Computed values

compound & symmetry & functional & result \\
\hline
GaAl3P2As2 & R3m, #160 & PBEsol+D3 & cell volume (hexagonal axes) 518.2 Å³; number of formula units Z 3; volume per atom 21.59 Å³ \\
Fe6AlSnC2 & Fm-3m & MACE-MPA-0 (machine-learned potential) & conventional cell volume (40 atoms) 444.0 Å³ \\
HfZrN & Pmn21 & r2SCAN & unit cell volume (Z = 2) 94.50 Å³ \\
CsAuP2 & C2/m, #12 & r2SCAN+rVV10 & unit cell volume (Z = 4) 457.9 Å³ \\
Sn3SiC2 & P3m1 & r2SCAN+rVV10 & volume of the unit cell 112.7 Å³; number of formula units Z 1 \\
Rb2BeO2 & Ibam, #72 & r2SCAN & volume of the unit cell (20 atoms) 340.3 Å³ \\
InAl3N2As2 & P3m1, #156 & PBEsol & unit-cell volume 138.6 Å³; number of formula units Z 1 \\
RbBO2 & R-3c & MACE-MPA-0 (a learned potential that was trained on PBE), at its own relaxed structure and not DFT's & unit cell volume (hexagonal axes) 1246 Å³; number of formula units Z 18 \\
Tl3BiO3 & Cm & r2SCAN+rVV10 & volume of the unit cell (Z = 2) 321.6 Å³; volume per atom 22.97 Å³ \\
TiCu2Sn & P4/mmm, #123 & HSEsol & cell volume V 60.28 Å³; number of atoms in the cell 4 \\
Li2CrF6 & P21/c, #14 & r2SCAN+U & conventional cell volume (Z = 2) 183.6 Å³; volume per atom 10.20 Å³ \\
Mn3Pd & P-4m2 & r2SCAN & cell volume (4 atoms) 59.28 Å³ \\
Ti4CN2 & Cmcm, #63 & r2SCAN & unit cell volume 296.2 Å³; number of atoms in the cell 28 \\
Mn5Ru & Amm2 & r2SCAN & unit cell volume (12 atoms) 131.8 Å³ \\
InMnSn & P4/nmm & r2SCAN & unit cell volume 133.1 Å³; number of formula units Z 2 \\
cubic ScPb2TaO6 & Fm-3m & PBE & cell volume (40 atoms) 552.0 Å³ \\
τ-manganese aluminum & - & r2SCAN+rVV10 & cell volume V (2 atoms) 26.55 Å³ \\
Hf3ZrS8 & P-42m, #111 & r2SCAN & volume of the conventional unit cell 244.1 Å³; number of formula units Z 1 \\
α-yttrium dicarbide & - & N12 & cell volume (6 atoms) 80.32 Å³ \\
Rb2Os2O9 & C2/m, #12 & r2SCAN & conventional cell volume (26 atoms) 456.6 Å³; volume per atom 17.56 Å³ \\
SrCaZn2Si2 & P-3m1, #164 & PBEsol & unit cell volume 130.1 Å³; number of atoms in the cell 6; volume per atom 21.69 Å³ \\
Ba3HfTi2O9 & P-3m1, #164 & mBEEF & volume of the conventional unit cell (Z = 1) 199.8 Å³ \\
NaCoO2 & P63mc & r2SCAN+U & volume of the conventional unit cell 75.04 Å³; number of atoms in the cell 8 \\
Ta6CN5 & P-31m, #162 & LDA & cell volume (12 atoms) 124.5 Å³ \\